Calculated properties

1. ZrCoPtZn (F-43m, no. 216): r²SCAN density of states at the Fermi level 0.31 per eV per atom
2. Ac4NiRhBr2 (P2/m, no. 10): r2SCAN+rVV10 density of states at the Fermi level 0.49 per eV per atom
3. Ba4As2P (I-42d, no. 122): r2SCAN+rVV10 density of states at the Fermi level 1.06 per eV per atom
4. Ga2TaNb2S6 (R32): r2SCAN+rVV10 density of states at the Fermi level 0.25 per eV per atom
5. AgAu2Sn2 (Immm, no. 71): r²SCAN density of states at the Fermi level 0.38 per eV per atom
6. SrCuAl2 (R3m, no. 160): r²SCAN density of states at the Fermi level 0.38 per eV per atom
7. Co2Ni5Rh5 (C2/m): r²SCAN density of states at the Fermi level 0.91 per eV per atom
8. V3Cr7 (C2/m, no. 12): r²SCAN density of states at the Fermi level 0.66 per eV per atom
9. Ti4AuGeN2 (P-6m2, no. 187): r²SCAN density of states at the Fermi level 0.43 per eV per atom
10. BaCoGe (C2/m, no. 12): r²SCAN density of states at the Fermi level 0.35 per eV per atom
11. Ti5PtSb2 (I4/mcm, no. 140): r²SCAN density of states at the Fermi level 0.77 per eV per atom
12. Nb2Ga3 (Fdd2, no. 43): r²SCAN density of states at the Fermi level 0.46 per eV per atom
13. BaFeN2 (C2/c, no. 15): r²SCAN density of states at the Fermi level 0.24 per eV per atom
14. Ho2Ni2Pb (Cmmm): r²SCAN density of states at the Fermi level 0.58 per eV per atom
15. Ba8Au5 (C2/m, no. 12): r²SCAN density of states at the Fermi level 0.80 per eV per atom
16. Fe3Ni8 (C2/m, no. 12): r²SCAN density of states at the Fermi level 0.81 per eV per atom